Crystal, Space group, Case, Functional, Result
MgHfIn2, P4/mmm, -, r²SCAN, absorption of a small sphere in water (400 to 700 nm) 12 μm²/μm³; absorption of a small sphere in water (700 to 1350 nm) 5.4 μm²/μm³
TaMo2Si2C5, P3m1, -, LDA (VWN), calculated band gap 0.00 eV
CsMn2O4, Pmmn, -, HSE06, calculated band gap 2.28 eV
C8H8Br2N4O2Re, C2/c, -, r²SCAN+rVV10, hole mass (along [10−1]) 1.2 m_e; hole mass (along b) 8.1 m_e; hole mass (at 28° from a) 37 m_e
Cs2RbAu3Sb2, R-3m, -, r²SCAN+rVV10, energy of formation -0.52 eV/atom
Cu2CoSiS4, I-42m, -, r²SCAN, hole mass (in the ab plane) 0.72 m_e
NASICON-type AgHf2(PO4)3, -, -, r²SCAN, bulk modulus 125 GPa
Cd3Se2S, Cc, -, "self-consistent phonons (a learned potential corrected by r²SCAN+rVV10, on DFT's structure as the potential relaxed it when warm)", "temperature from which it is stable by SCPH in a potential corrected to r2SCAN 0.0 K; anharmonicity σ, without zero-point motion, at 300 K by SCPH in a potential corrected to r2SCAN 0.27; static frequency of the softest mode that doubles the cell at 300 K by SCPH in a potential corrected to r2SCAN 27 cm⁻¹; static frequency of the lowest optical mode at Γ at 300 K by SCPH in a potential corrected to r2SCAN 32 cm⁻¹; static frequency of the lowest optical mode at Γ, if it's polar, at 300 K by SCPH in a potential corrected to r2SCAN 32 cm⁻¹; lowest static frequency in the superlattice at 300 K by SCPH in a potential corrected to r2SCAN 23 cm⁻¹"
Ti4SiB, P4/mcc, -, r²SCAN, permittivity at 633 nm (ε1) 5.6; permittivity at 633 nm (ε2) 18
Y6Pt2C, P21/c, -, r²SCAN, plasma frequency 1.66 eV; rms Fermi velocity 1.69 ×10⁵ m/s; resistivity times mean free path 32.5 ×10⁻¹⁶ Ω m²; lowest plasma frequency 1.53 eV; highest plasma frequency 1.83 eV; resistivity times mean free path along best axis 26.1 ×10⁻¹⁶ Ω m²
La3NiIr2Zn3, P-62m, "(0001) surface, ending in Ir2Zn3 over La3Ni and, on the other side, ending in La3Ni over Ir2Zn3", r²SCAN, mean surface energy 1.36 J/m²; mean tensile surface stress averaged over directions 1.2 N/m
LaIrAuSn2, P21/m, -, r²SCAN, reflectance (450 nm) 42 %; reflectance (550 nm) 47 %; reflectance (633 nm) 49 %; reflectance (650 nm) 50 %